1. orthorhombic lutetium chromite, calculated at 300 K: r²SCAN+U frequency below which heat is carried in 100 nm grains (50%) 77 cm-1, frequency below which heat is carried in 100 nm grains (90%) 311 cm-1
2. BaGeAs$_{2}$ [I-42d], calculated at 300 K: r²SCAN+rVV10 frequency below which heat is carried in 100 nm grains (50%) 44 cm-1, frequency below which heat is carried in 100 nm grains (90%) 133 cm-1
3. R-3 ScCl3(0001) on P63mc ZnO(0001)A: r²SCAN+rVV10 work of separation 1.22 J/m², shortest distance across 1.96 Å, interface dipole 1.07 eV
4. N$_{2}$TeSe$_{2}$ [C2/m]: r²SCAN and r²SCAN+rVV10 highest polar longitudinal frequency 229 cm-1
5. SrYSi$_{4}$N$_{7}$ [P6$_{3}$mc]: r2SCAN (remark: has imaginary modes) most imaginary phonon frequency -56 cm-1, highest phonon frequency 1074 cm-1, highest longitudinal phonon frequency at gamma 1074 cm-1
6. Rb$_{2}$MnBr$_{4}$ [Fmmm], ε = +2% along [001], all other strain components zero: BLYP largest spin moment on one atom 4.468 μB
7. GaF3 [Cmcm], electrons: r²SCAN+SOC Seebeck coefficient at 900 K (doping 1e+18 per cm³) -551 μV/K, Seebeck coefficient at 900 K (doping 1e+19 per cm³) -354 μV/K, Seebeck coefficient at 900 K (doping 1e+20 per cm³) -169 μV/K
8. NaAlH4 [I41/a]: r2SCAN electronic permittivity 3.03, ionic permittivity 5.44, refractive index 1.74, birefringence 0.036, reflectance below the gap 0.073, electronic polarisability 6.55 Å³ per formula unit
9. BaSr$_{3}$Bi$_{2}$O [I4mm]: r²SCAN shifted to the HSE06 gap+SOC refractive index at long wavelengths 2.96, electronic permittivity 8.75, refractive index at 589 nm 3.40, birefringence at long wavelengths 0.156, birefringence at 589 nm 0.395, onset of direct absorption at 1 per μm 0.81 eV
10. NiBi2 [Pnma]: r²SCAN+rVV10 nearest neighbours (Ni–Ni) 2.63 Å, nearest neighbours (Ni–Bi) 2.70 Å
11. Ba$_{3}$Ga$_{2}$As$_{4}$ [C2/m]: HSE06 calculated least direct gap 0.26 eV, calculated band gap with spin-orbit coupling 0.20 eV, calculated least direct gap with spin-orbit coupling 0.25 eV
12. ordered Mg$_{0.5}$Zn$_{0.5}$SiAs$_{2}$ [I-4], neutral vacant Zn site, Zn-rich conditions: r2SCAN unrelaxed formation energy 3.10 eV
13. Sr$_{3}$Mn$_{2}$FeO$_{9}$ [P-3m1], calculated at 300 K: r²SCAN+U cubic forces at classical thermal displacements percent of harmonic 18, four phonon percent of heat carrying phonons scattering 11, tunnelling percent of conductivity 12
14. tetragonal LaMgAu2Zn [I-4m2, #119]: r2SCAN states at the Fermi level per eV per atom of its element (La 5d) 1.07, states at the Fermi level per eV per atom of its element (La 4f) 0.14, states at the Fermi level per eV per atom of its element (Au 5d) 0.065, states at the Fermi level per eV per atom of its element (Zn 3d) 0.006
15. ordered PbZr$_{0.2}$Ti$_{0.8}$O$_{3}$ [Cmm2], Pb-on-Zr antisite defect: r²SCAN with HSE06 band edges zero phonon line (hole capture at charge -2) 1.64 eV, relaxation energy (hole capture at charge -2) 0.84 eV, mean phonon energy (hole capture at charge -2) 68 meV, lower bound on the Huang Rhys factor (hole capture at charge -2) 12.3, classical barrier to nonradiative capture (hole capture at charge -2) 0.19 eV, emission peak if radiative (hole capture at charge -2) 0.80 eV
16. Sr$_{2}$Fe$_{2}$OSe$_{2}$F$_{2}$ [I4/mmm], calculated at 300 K: r2SCAN frequency below which heat is carried in 100 nm grains (50%) 82 cm-1, frequency below which heat is carried in 100 nm grains (90%) 231 cm-1
17. SrP$_{3}$ [C2/m], electrons in the conduction band: r²SCAN+SOC (remark: The undoped crystal's own electrons and holes change the coefficient by 10 μV/K or more up to 10¹⁸ per cm³ at 600 K and up to 10¹⁹ at 900 K, and the second set's often at heavier doping and lower temperature too. Those values hang on the gap, and on giving electrons and holes the same relaxation time. r2SCAN usually makes a gap too narrow. HSE06 gives these bands a gap of 0.96 eV) highest power factor over relaxation time (300 K) 8.1 ×10¹⁰ W/(m K² s), highest power factor over relaxation time (600 K) 23 ×10¹⁰ W/(m K² s), highest power factor over relaxation time (900 K) 37 ×10¹⁰ W/(m K² s)
18. La$_{2}$Zn$_{2}$In [P4/mbm]: r2SCAN volume 26 Å³/atom
19. AgMgRhCl$_{6}$ [P-31c]: r2SCAN hole mass (in the ab plane) 3.9 m_e, hole mass (along c) 2.1 m_e
20. La3Ni3Si [C2/m], (20-1) surface: r2SCAN (remark: on (20−1), C next to La, H to La and Ni) barrier to splitting adsorbed CH4 in r2SCAN 0.68 eV, barrier to splitting gaseous CH4 in r2SCAN 0.537 eV, energy of CH4's fragments side by side in r2SCAN -0.73 eV, transition-state energy for splitting CH4 in r2SCAN 0.54 eV
21. SrCu$_{2}$OSe [Cmcm]: r2SCAN field gradient Vzz (Se) -13.0 ×10²¹ V/m², field gradient's asymmetry (Se) 0.83
22. Sc$_{2}$Pd$_{2}$Al [Immm]: r2SCAN unscreened plasma energy of free electrons 4.37 eV, least unscreened plasma energy over polarisations 2.30 eV, lowest plasmon 12.64 eV, plasmonic quality −ε1/ε2 at 633 nm 0.39, sunlight absorbed by an opaque piece 42 %, daylight through a 10 nm film 38 %
23. SrTaN2 [R-3m], (10-17) surface: r2SCAN work function 2.6 eV
24. C$_{18}$H$_{28}$CuF$_{2}$N$_{4}$O$_{6}$ [P-1]: r²SCAN+rVV10 nearest neighbours (H–O) 0.98 Å, nearest neighbours (N–H) 1.02 Å, nearest neighbours (H–C) 1.08 Å, nearest neighbours (C–O) 1.26 Å, nearest neighbours (C–F) 1.35 Å, nearest neighbours (C–C) 1.38 Å